DFT results

TaNaCs$_{2}$Te$_{2}$Se$_{2}$ (C2, #5) / SCAN / conventional cell volume (Z = 2): 625.8 Å³